orthorhombic Ba2H3F [Pmc2_1, No. 26] / r²SCAN / hull distance 19 meV atom⁻¹ / cohesive energy of the solid 3.50 eV per atom / ρ 4.58 g/cc
monoclinic Na3Ce2NpS6 (sodium cerium neptunium sulfide) [C2/m, No. 12] / r²SCAN / hull distance 0.0 meV atom⁻¹ / cohesive energy of the solid 4.81 eV per atom / ρ 4.37 g/cc / formation energy with SOC -2.024 eV per atom
CsNaTcO4 [I-4] / r2SCAN+rVV10 / hull distance 109 meV atom⁻¹ / cohesive energy of the solid 4.62 eV per atom / ρ 3.19 g/cc
Ba6Pd2Ge [Fmmm] / r2SCAN+rVV10 / hull distance 77 meV atom⁻¹ / cohesive energy of the solid 3.34 eV per atom / ρ 5.05 g/cc
Sr2P7Cl [C2/c] / r2SCAN+rVV10 / hull distance 2 meV atom⁻¹ / cohesive energy of the solid 3.93 eV per atom / ρ 2.93 g/cc
tetragonal Ba2DyUO6 (barium dysprosium uranium oxide) [I4/m, No. 87] / r2SCAN+U (remark: 4f levels left out) / hull distance 0.0 meV atom⁻¹ / ρ 7.77 g/cc / net magnetic moment excluding 4f moments 0.00 μB per formula unit
trigonal Ba3MgSb2O9 [P-3m1, No. 164] / r²SCAN / hull distance 7 meV atom⁻¹ / cohesive energy of the solid 5.09 eV per atom / ρ 6.68 g/cc / formation energy with SOC -2.521 eV per atom
monoclinic CH7CuN9 [C2/c, No. 15] / r2SCAN+rVV10 / hull distance 209 meV atom⁻¹ / cohesive energy of the solid 3.97 eV per atom / ρ 2.16 g/cc
orthorhombic NaLaCdTe3 (sodium lanthanum cadmium telluride) [Cmcm, No. 63] / r2SCAN+rVV10 / hull distance 56 meV atom⁻¹ / cohesive energy of the solid 3.58 eV per atom / ρ 5.41 g/cc / formation energy with SOC -1.207 eV per atom
monoclinic SrPu(PO4)2 [C2/m, No. 12] / r²SCAN / hull distance 10 meV atom⁻¹ / cohesive energy of the solid 5.85 eV per atom / ρ 5.08 g/cc / formation energy with SOC -2.988 eV per atom
Tl3Nd2TbTe6 [C2/m] / r2SCAN+rVV10 (remark: 4f levels left out) / hull distance 1 meV atom⁻¹ / ρ 7.16 g/cc / formation energy with SOC -1.211 eV per atom
triclinic Cu4O(PO4)2 [P-1, No. 2] / r²SCAN / hull distance 11 meV atom⁻¹ / cohesive energy of the solid 4.73 eV per atom / ρ 4.51 g/cc
Ca3Rh2(SeO3)6 [R-3c] / r²SCAN / hull distance 0.0 meV atom⁻¹ / cohesive energy of the solid 4.36 eV per atom / ρ 4.41 g/cc
orthorhombic C6H3OP [Pnma, No. 62] / r2SCAN+rVV10 / hull distance 800 meV atom⁻¹ / cohesive energy of the solid 5.00 eV per atom / ρ 1.37 g/cc
Na2NdAcTe4 [P2/m] / r2SCAN+rVV10 (remark: 4f levels left out) / hull distance 7 meV atom⁻¹ / ρ 5.56 g/cc / formation energy with SOC -1.590 eV per atom
orthorhombic TlAgMgSe2 (thallium silver magnesium selenide) [Cmme, No. 67] / r2SCAN+rVV10 / hull distance 88 meV atom⁻¹ / cohesive energy of the solid 3.23 eV per atom / ρ 6.25 g/cc / formation energy with SOC -0.649 eV per atom
triclinic NaClO2·3H2O [P-1, No. 2] / r2SCAN+rVV10 / hull distance 96 meV atom⁻¹ / cohesive energy of the solid 3.35 eV per atom / ρ 1.85 g/cc
tetragonal PdGaCrO6 (palladium gallium chromium oxide) [P4_2nm, No. 102] / r²SCAN / hull distance 70 meV atom⁻¹ / cohesive energy of the solid 4.46 eV per atom / ρ 6.03 g/cc
monoclinic Tl6IBr3F2 [C2/m, No. 12] / r2SCAN+rVV10 / hull distance 69 meV atom⁻¹ / cohesive energy of the solid 2.97 eV per atom / ρ 7.75 g/cc / formation energy with SOC -1.077 eV per atom
monoclinic Ba8CuAg2 intermetallic [C2/m, No. 12] / r²SCAN / hull distance 72 meV atom⁻¹ / cohesive energy of the solid 2.39 eV per atom / ρ 4.69 g/cc
CuIn2F8 [C2/m] / r2SCAN+U / hull distance 26 meV atom⁻¹ / ρ 5.33 g/cc
monoclinic TlHgBr2F [P2_1/m, No. 11] / r2SCAN+rVV10 / hull distance 7 meV atom⁻¹ / cohesive energy of the solid 2.47 eV per atom / ρ 6.89 g/cc / formation energy with SOC -1.034 eV per atom
Rb3CrPu2Se6 [C2/m] / r2SCAN+rVV10 / hull distance 46 meV atom⁻¹ / cohesive energy of the solid 4.02 eV per atom / ρ 5.98 g/cc / formation energy with SOC -1.524 eV per atom
RbLiNpCl6 [P-31c] / r2SCAN+U / hull distance 0.0 meV atom⁻¹ / ρ 3.12 g/cc